Calculated properties

crystal & space group & system & functional & remark & result \\
\hline
K3Zn2F7 & I4/mmm & at 300 K & r2SCAN & - & lattice thermal conductivity κL 2.0 W/mK; lattice thermal conductivity without isotope scattering 2.0 W/mK; lattice thermal conductivity including grain-boundary scattering (100 nm grains) 1.8 W/mK; phonon thermal diffusivity 0.78 mm²/s; volumetric heat capacity at constant volume 2.60 MJ/(m³ K); heat-capacity-weighted anharmonic linewidth (% of frequency) 6.7 \\
NiO13Te6 & R-3, no. 148 & at a temperature of 600 K & r2SCAN+U & - & lattice thermal conductivity κL in the a direction 1.3 W/mK; lattice thermal conductivity along the b axis 1.3 W/mK; c-axis lattice thermal conductivity 1.1 W/mK \\
X1-lanthanum oxyorthosilicate & - & at a temperature of 300 K & r2SCAN & - & lattice thermal conductivity κL in the a direction 3.0 W/mK; lattice thermal conductivity along the b axis 2.6 W/mK; c-axis lattice thermal conductivity 3.4 W/mK \\
calcium pyroniobate & C2/m, no. 12 & at a temperature of 600 K & r2SCAN & - & lattice thermal conductivity κL in the a direction 3.1 W/mK; lattice thermal conductivity along the b axis 2.2 W/mK; c-axis lattice thermal conductivity 2.5 W/mK \\
L10 FeNi & P4/mmm & at 600 K & r2SCAN & metallic, and in good metals electrons carry most of the heat; by PBEsol, their part is 270 W/(m K) at 300 K; the lattice part leaves out scattering by electrons, so may be too high & lattice thermal conductivity κL 18 W/mK; lattice thermal conductivity without isotope scattering 19 W/mK; lattice thermal conductivity including grain-boundary scattering (100 nm grains) 16 W/mK; phonon thermal diffusivity 5.0 mm²/s; volumetric heat capacity at constant volume 3.63 MJ/(m³ K); heat-capacity-weighted anharmonic linewidth (% of frequency) 1.3 \\
CaN4P2 & Cc, no. 9 & at a temperature of 600 K & r2SCAN & - & lattice thermal conductivity κL 3.9 W/mK; lattice thermal conductivity without isotope scattering 3.9 W/mK; lattice thermal conductivity including grain-boundary scattering (100 nm grains) 3.4 W/mK; phonon thermal diffusivity 1.3 mm²/s; volumetric heat capacity at constant volume 2.98 MJ/(m³ K); heat-capacity-weighted anharmonic linewidth (% of frequency) 2.4 \\
Al2NiS4 & P4122, no. 91 & at a temperature of 300 K & r2SCAN & - & lattice thermal conductivity κL 13 W/mK; lattice thermal conductivity without isotope scattering 13 W/mK; lattice thermal conductivity including grain-boundary scattering (100 nm grains) 5.4 W/mK; phonon thermal diffusivity 6.2 mm²/s; volumetric heat capacity at constant volume 2.05 MJ/(m³ K); heat-capacity-weighted anharmonic linewidth (% of frequency) 0.85 \\
RhNbO4 & I41md & at 300 K & r2SCAN & - & lattice thermal conductivity κL 11 W/mK; lattice thermal conductivity without isotope scattering 11 W/mK; lattice thermal conductivity including grain-boundary scattering (100 nm grains) 7.0 W/mK; phonon thermal diffusivity 4.2 mm²/s; volumetric heat capacity at constant volume 2.72 MJ/(m³ K); heat-capacity-weighted anharmonic linewidth (% of frequency) 1.7 \\